rhombohedral TiCaF6 [R-3, no. 148] | r2SCAN meta-GGA | net magnetic moment: 0.00 μB per formula unit
monoclinic Ir2Rh2Ni3 [C2/m, no. 12] | r2SCAN meta-GGA | net magnetic moment: 2.75 μB per formula unit